DFT results

compound	space group	case	measured	method	remark	result
B-type AlP3O9	P21/c	(010) surface, ending in O over PO3, from the bulk band edges	-	DFT-r2SCAN	-	valence band maximum below the vacuum level 9.73 eV
V(110) on HfO2(110) (polar orthorhombic hafnia structure)	-	-	-	r²SCAN+rVV10	-	interfacial spacing d 1.24 angstrom
C11H8ClN3O	P-1, no. 2	-	-	r²SCAN with spin–orbit coupling	-	VB spin splitting 0.00 meV; VB spin-splitting coefficient α 0.00 eV Å; spin-splitting energy ΔE (CB) 0.00 meV; conduction-band spin-splitting coefficient α 0.00 eV Å
Al2CS	I-42d, no. 122	-	-	r²SCAN+rVV10	-	formation enthalpy -0.72 eV/atom
MoNiP	Pnma, no. 62	(110) face, 9.2 Å slab	-	HSEsol	doubtful: it includes the strain energy of another functional's geometry	surface energy γ 2.31 J/m^2
Y2IrSi3	P63/mmc, no. 194	-	-	DFT-r2SCAN	-	(ρλ)_max (worst transport axis) 36.2 ×10⁻¹⁶ Ω m²
β-TiIr	Pm-3m, no. 221	(110) face, TiIr-terminated, with TiIr beneath	-	DFT-r2SCAN	-	shift of the outer Ti atoms toward the vacuum, relative to the slab midplane 0.10 angstrom; shift of the outer Ir atoms toward the vacuum, relative to the slab midplane -0.20 angstrom
Mo2CrSi	P42/mmc, no. 131	-	-	DFT-r2SCAN	-	mean Bader charge on molybdenum atoms 0.13 e; mean Bader charge on chromium atoms 0.45 e; mean Bader charge on silicon atoms -0.71 e
Cs2RbAlAs2	Ibam, no. 72	-	-	r²SCAN+rVV10	-	single-crystal elastic constant C44 8.7 GPa; single-crystal elastic constant C55 14.0 GPa; single-crystal elastic constant C66 4.7 GPa
ScZr2Rh	I4/mmm, no. 139	-	-	DFT-r2SCAN	-	unscreened Drude plasma energy 3.84 eV; lowest principal unscreened plasma frequency 2.86 eV; ħω of the lowest plasmon 14.16 eV; −ε1/ε2 at 633 nm 0.23; αs (opaque sample) 39 %; fraction of daylight transmitted by a 10-nm-thick film 24 %
Mn2AlSi	I4/mmm, no. 139	-	-	DFT-r2SCAN	-	maximum phonon frequency 376 cm⁻¹; average phonon wavenumber 246 cm⁻¹; Debye characteristic temperature from the first moment of the phonon spectrum 471 K; widest gap in the phonon density of states 0 cm⁻¹; vibrational energy at 0 K 45.7 meV/atom; specific heat at constant volume at 298 K 0.534 J g⁻¹ K⁻¹
Ni2TiSn	P63/mmc	-	Ni2TiSn (Heusler, Fm-3m): band gap 0 eV (a metal, no gap)	DFT-r2SCAN	-	computed energy band gap 0.00 eV
ScPdZn11	C2/m	-	-	DFT-r2SCAN	-	CIE L* 80; colour parameter a* 5; CIE 1976 b* coordinate -1; colour coordinate C* (CIELAB) 5
Sr2MgPtO6	R-3, no. 148	calculated at 300 K	-	DFT-r2SCAN	-	phonon frequency below which 50% of the heat is carried 84 cm⁻¹; phonon frequency below which 90% of the heat is carried 365 cm⁻¹
Ag2Cr2O7 (silver dichromate)	C2/m, no. 12	-	-	MS0	-	harmonic mean of the directional hole effective masses 1.375 mₑ
CoSbTe	Pmn21, no. 31	-	-	DFT-r2SCAN	-	single-crystal elastic constant C11 177 GPa; single-crystal elastic constant C12 74.8 GPa; single-crystal elastic constant C13 35.0 GPa; single-crystal elastic constant C22 173 GPa; single-crystal elastic constant C23 51.7 GPa; single-crystal elastic constant C33 229 GPa